r2SCAN gives cesium hexafluorobromate (CsBrF<sub>6</sub>) (R-3m, #166) (remark: doubtful: two programs disagree under PBEsol) a cell volume V (hexagonal axes) of 441.9 Å³, a number of atoms in the cell of 24 and a volume per atom of 18.41 Å³. PET-OMat (a learned potential that was trained on PBE), at its own relaxed structure and not DFT's predicts that Re<sub>2</sub>Al (I4/mmm, #139) has a unit cell volume (6 atoms) of 86.88 Å³. PBEsol gives La<sub>2</sub>ScAlO<sub>6</sub> (Pm, #6) a unit cell volume of 148.6 Å³ and a number of atoms in the cell of 10. r2SCAN gives Mg<sub>2</sub>BeF<sub>6</sub> (P-31m, #162) a volume of the conventional unit cell (Z = 1) of 83.79 Å³ and a volume per atom of 9.310 Å³.